Simulation summary

[DFT-r2SCAN] hexagonal MgCuIn (No. 189): absorptive part of the interband relative permittivity at 3 eV = 8.9, absorptive part of the interband relative permittivity at 5 eV = 3.3